Simulation summary

Within r²SCAN+rVV10 with HSE06 band edges, the point defect Mn_Ta in Ta2PdS6 (space group #12) (remark: further charges may be stable) is found to have an unpaired electron count at charge 0 of 2. C on O's site in TbPO4 (space group I41/amd) was studied in r²SCAN with HSE06 band edges (remark: further charges may be stable), where its unpaired electron count at charge +4 equals 0.00, its unpaired electron count at charge +2 equals 0.00, its unpaired electron count at charge +1 equals 1, its unpaired electron count at charge 0 equals 2, its unpaired electron count at charge -1 equals 1 and its unpaired electron count at charge -2 equals 0.00. Within r²SCAN with HSE06 band edges, Al on Si's site in BaCa2Si3O9 (space group P-1) (site 2i at 0.38 0.4 0.78) (remark: further charges may be stable) is found to have an unpaired electron count at charge 0 of 1 and an unpaired electron count at charge -1 of 0.00. Within r²SCAN+rVV10 with HSE06 band edges, Cl vacancy in BaPtCl6 (space group C2/c) (site 8f at 0.02 0.19 0.95) is found to have an unpaired electron count at charge +1 of 0.00, an unpaired electron count at charge 0 of 1 and an unpaired electron count at charge -1 of 0.00. Within r²SCAN with HSE06 band edges, Cl on O's site in HfSnO4 (space group Cmmm) (site 4i at 0 0.31 0) (remark: further charges may be stable) is found to have an unpaired electron count at charge +1 of 0.00 and an unpaired electron count at charge 0 of 1. Within r²SCAN with HSE06 band edges, the point defect V_O in tetragonal Sr2MgMoO6 (4e site (0, 0, 0.26)) (remark: further charges may be stable) is found to have an unpaired electron count at charge +2 of 0.00 and an unpaired electron count at charge +1 of 1. The point defect Se_Te in pyrite-type MgTe2 was studied in r²SCAN+rVV10 with HSE06 band edges, where its unpaired electron count at charge 0 equals 0.00 and its unpaired electron count at charge -1 equals 1. Within r²SCAN with HSE06 band edges, the point defect Zr_Y in zircon-type YVO4 (remark: further charges may be stable) is found to have an unpaired electron count at charge +1 of 0.00 and an unpaired electron count at charge 0 of 1.